DFT results

According to r2SCAN+U, YMoO3 (Pnma) has a mean linear thermal expansion at 300 K in the full quasi-harmonic approximation by r2SCAN+U of 7.2 10⁻⁶/K and a share of the positive part of the expansion at 300 K that modes with a negative Grüneisen parameter cancel, by r2SCAN+U of 0.00 %.